First-principles data

According to r2SCAN, orthorhombic GaAu6Ba2Ge (space group Immm) has a volume-specific absorption cross-section σ_abs/V of a small sphere in H₂O (400–700 nm) of 25 μm²/μm³ and a volume-specific absorption cross-section σ_abs/V of a small sphere in H₂O (700–1350 nm) of 7.4 μm²/μm³.
At the HSE06 level, rhombohedral Co2Rb3Br8 (space group R-3m) shows a calculated single-spin-channel band gap of 3.98 eV.
According to PET-OMat-S (machine-learned potential), tetragonal Cu2SiO4 (space group I-42d) (-0.8% biaxial strain in the (001) plane) has a lowest zone-centre optic mode frequency (negative when imaginary) of 63.38 cm-1.
According to r2SCAN, orthorhombic Sc3SiC (space group Cmcm) has a calculated energy gap of 0.00 eV.
According to r2SCAN+U, orthorhombic vanadium monoxide (VO) (space group Pmmn) has an average linear thermal expansivity at T = 300 K of 8.4 ppm/°C, an average linear CTE (300–1000 K) of 10.2 ppm/°C, a mean linear CTE at 300 K (full QHA) of 8.7 ppm/°C, a mean Gruneisen coefficient γ(300 K) of 1.35, a rate of pressure rise with temperature at constant volume at 300 K of 4.4 MPa/K and a ZPE-induced relative change in equilibrium volume of 0.87 % of volume.
According to r2SCAN, orthorhombic Au5AgCu6 (space group Cmmm) has a ΔHf of -0.03 eV per atom.
According to r2SCAN, the tetragonal Al2Pt2Sr(101) surface (space group I4/mmm) (top layer half a layer of Sr, then Al) has a surface energy of 1.23 J/m2.
According to HSE06, monoclinic In4Y3LaO12 (space group Pm) has a calculated energy gap of 4.28 eV.
According to r2SCAN+rVV10, orthorhombic PdK2BrCl3 (space group Amm2) has a specific heat capacity at constant volume cV (T = 298 K) of 0.448 J/g·K.
At the r2SCAN+rVV10 level, Mo(100) grown on PdAs2(100) shows a work of interfacial separation of 3.74 J/m2, a shortest film–substrate distance of 2.50 Å and an interfacial contact potential of -0.97 eV.
According to r2SCAN, cubic InGd3 (space group Pm-3m) has an optical reflectivity R at 450 nm of 48 %, an optical reflectivity R at 550 nm of 53 %, an optical reflectivity R at 633 nm of 59 % and an optical reflectivity R at 650 nm of 60 %.
At the r2SCAN level, cubic CsMgAsO4·6H2O (space group F-43m) (remark: elastically unstable) shows a second-order elastic constant C11 of 50.0 GPa, a second-order elastic constant C12 of 44.5 GPa and a second-order elastic constant C44 of -0.8 GPa.
According to r2SCAN, hexagonal AlPdGd (space group P-62m) has a transverse elastic wave velocity in the polycrystal of 2.114 km s⁻¹ and a θD from the mean sound velocity of 259.5 K.
According to SevenNet-0 (machine-learned potential), trigonal HfMgF6 (space group P-31c) has a Hill-averaged shear modulus GH of 33.40 GPa, a Young's modulus (Voigt–Reuss–Hill average) of 74.27 GPa, an elastic constant C11 of 59.63 GPa, an elastic constant C12 of 6.32 GPa, an elastic constant C13 of 18.21 GPa and an elastic constant C33 of 94.32 GPa.
According to r2SCAN+rVV10, tetragonal BiEuCs (space group P4/nmm) has a valence-band hole effective mass within the ab plane of 31 m_0.
At the r2SCAN+rVV10 level, monoclinic AlMnTe4 (space group P2/m) shows a density of electronic states at εF of 0.41 per eV per atom.
At the G0W0@r2SCAN (with r2SCAN's spin-orbit coupling added) level, WTe4O5F20 (space group P-1) shows a calculated min. direct gap (G0W0, incl. SOC) of 6.86 eV and a calculated ΔEg (direct minus fundamental, SOC-corrected G0W0) of 0.01 eV.
At the r2SCAN level, trigonal In2Zn2MgSr (space group P-3m1) shows a volume-specific absorption cross-section σ_abs/V of a small sphere in H₂O (400–700 nm) of 12 μm²/μm³ and a volume-specific absorption cross-section σ_abs/V of a small sphere in H₂O (700–1350 nm) of 4.6 μm²/μm³.
According to r2SCAN, triclinic CrNa4O4 (space group P-1) (remark: the magnetic order is undecided) has a maximum on-site magnetic moment of 1.48 Bohr magnetons, a volume magnetization μ0M of 0.00 T and an energy gain of the FM state over the most stable alternative spin configuration of 0.0 meV per magnetic atom.
According to r2SCAN+U, orthorhombic VFeSi2O6 (space group Pbca) has a V/N of 11.0 Å3/atom.
According to r2SCAN, tetragonal Zn2NiMn (space group I4/mmm) has a second-order elastic constant C11 of 146 GPa, a second-order elastic constant C12 of 126 GPa, a second-order elastic constant C13 of 107 GPa, a second-order elastic constant C33 of 115 GPa, a second-order elastic constant C44 of 97.9 GPa and a second-order elastic constant C66 of 69.5 GPa.
At the r2SCAN level, AgTi4(PO4)6 (space group P-1) shows a Pugh's ratio B/G of 1.59, a longitudinal wave speed cL of 6.33 km s⁻¹, a transverse speed of sound of 3.70 km s⁻¹, an average sound speed v_avg of 4.11 km s⁻¹, a characteristic Debye temperature Θ of 522 K and a theoretical minimum κL of 1.4 W/m-K.
According to r2SCAN+rVV10, monoclinic Cs4GeP4S12 (space group C2/c) has a calculated smallest direct gap of 2.47 eV.
According to r2SCAN, orthorhombic Zn5Cu4Zr2 (space group Fmmm) has a density of electronic states at εF of 0.27 per eV per atom.